Calculated properties

crystal  symmetry  case  functional  result
Cd$_{5}$TeS$_{4}$  R3m, rhombohedral  T = 300 K  r2SCAN+rVV10  κ$_{L}$ along a in a single 100 nm grain 3.1 W/(m·K); lattice thermal conductivity along the b axis within a single 100 nm grain 3.1 W/(m·K); intragranular κ$_{lat}$ along the c axis (grain size 100 nm) 1.2 W/(m·K)
FeSeS  Pmn2$_{1}$, orthorhombic  T = 300 K  r²SCAN  κ$_{L}$ along a in a single 100 nm grain 21 W/(m·K); lattice thermal conductivity along the b axis within a single 100 nm grain 14 W/(m·K); intragranular κ$_{lat}$ along the c axis (grain size 100 nm) 16 W/(m·K)
CdAl$_{2}$SeS$_{3}$  P1, triclinic  T = 600 K  r²SCAN  κ$_{L}$ along a in a single 100 nm grain 1.7 W/(m·K); lattice thermal conductivity along the b axis within a single 100 nm grain 1.6 W/(m·K); intragranular κ$_{lat}$ along the c axis (grain size 100 nm) 1.8 W/(m·K)
Ba$_{6}$TeSe$_{5}$  C2/m, monoclinic  T = 600 K  r2SCAN+rVV10  κ$_{L}$ along a in a single 100 nm grain 1.8 W/(m·K); lattice thermal conductivity along the b axis within a single 100 nm grain 1.7 W/(m·K); intragranular κ$_{lat}$ along the c axis (grain size 100 nm) 1.8 W/(m·K)
Sr2PtSbO6  C2/m  at a temperature of 600 K  r²SCAN  κ$_{L}$ along a in a single 100 nm grain 1.5 W/(m·K); lattice thermal conductivity along the b axis within a single 100 nm grain 2.4 W/(m·K); intragranular κ$_{lat}$ along the c axis (grain size 100 nm) 2.5 W/(m·K)
KGd$_{2}$CuSe$_{4}$  Cmcm, orthorhombic  T = 300 K  r2SCAN+rVV10  κ$_{L}$ along a in a single 100 nm grain 2.4 W/(m·K); lattice thermal conductivity along the b axis within a single 100 nm grain 0.97 W/(m·K); intragranular κ$_{lat}$ along the c axis (grain size 100 nm) 1.1 W/(m·K)
K$_{2}$Cu$_{2}$ThS$_{4}$  C2/m, monoclinic  T = 300 K  r²SCAN  κ$_{L}$ along a in a single 100 nm grain 1.3 W/(m·K); lattice thermal conductivity along the b axis within a single 100 nm grain 1.8 W/(m·K); intragranular κ$_{lat}$ along the c axis (grain size 100 nm) 0.72 W/(m·K)
ZnIn$_{2}$Te$_{3}$S  P1, triclinic  T = 300 K  r2SCAN+rVV10  κ$_{L}$ along a in a single 100 nm grain 2.2 W/(m·K); lattice thermal conductivity along the b axis within a single 100 nm grain 2.4 W/(m·K); intragranular κ$_{lat}$ along the c axis (grain size 100 nm) 2.4 W/(m·K)
TiSnO$_{4}$  Cm, monoclinic  T = 600 K  r²SCAN  κ$_{L}$ along a in a single 100 nm grain 3.4 W/(m·K); lattice thermal conductivity along the b axis within a single 100 nm grain 4.0 W/(m·K); intragranular κ$_{lat}$ along the c axis (grain size 100 nm) 3.1 W/(m·K)
fibrous red P  -  T = 300 K  r2SCAN+rVV10  κ$_{L}$ along a in a single 100 nm grain 2.8 W/(m·K); lattice thermal conductivity along the b axis within a single 100 nm grain 7.9 W/(m·K); intragranular κ$_{lat}$ along the c axis (grain size 100 nm) 2.4 W/(m·K)
CsNp(PO$_{4}$)$_{2}$  P$\bar{3}$, trigonal  T = 300 K  r²SCAN  intragranular κ$_{lat}$ along the c axis (grain size 100 nm) 0.49 W/(m·K)
Y$_{3}$O$_{3}$Se  R$\bar{3}$, rhombohedral  T = 300 K  r²SCAN  κ$_{L}$ along a in a single 100 nm grain 6.2 W/(m·K); lattice thermal conductivity along the b axis within a single 100 nm grain 6.2 W/(m·K); intragranular κ$_{lat}$ along the c axis (grain size 100 nm) 4.5 W/(m·K)